DFT results

tetragonal Ba2Ag4CuGe3 (P-4m2) | DFT (r2SCAN) | conventional cell volume: 226.8 Å³ | number of atoms in the cell: 10
Mo | WC | volume of the unit cell: 30.82 Å³ | number of atoms in the cell: 2 | volume per atom: 15.41 Å³
Ag2Al (Pnma) | DFT (r2SCAN) | unit cell volume: 197.3 Å³ | number of formula units Z: 4 | volume per atom: 16.44 Å³
tetragonal SmCuAsO (P4/nmm) | r²SCAN+rVV10 | unit-cell volume (Z = 2): 132.6 Å³
BaZnO2 (Cmcm) | hybrid DFT (HSE06) | cell volume (Z = 4): 248.2 Å³
In3Sb2 (P-3m1) | r²SCAN+rVV10 | cell volume V (Z = 1): 151.6 Å³
2H-TaS2 (P63/mmc) | rVV10 | unit cell volume (6 atoms): 118.9 Å³
cubic TlSe (Fm-3m) | PET-OMAD-S (machine-learned potential) | conventional cell volume (8 atoms): 209.7 Å³ | volume per atom: 26.22 Å³
monoclinic Fe2As3Te (Pm) | DFT (r2SCAN) | unit cell volume (Z = 1): 101.6 Å³
Bi2O2Se (I4/mmm) | hybrid DFT (HSE06) | unit cell volume (Z = 2): 183.9 Å³
RuAsP (Pmn21) | r²SCAN+rVV10 | unit cell volume: 93.48 Å³ | number of formula units Z: 2 | volume per atom: 15.58 Å³
Ba2TiSnO6 (P4/mmm) | SevenNet-l3i5+D3(BJ) (machine-learned potential) | unit cell volume: 136.4 Å³ | number of atoms in the cell: 10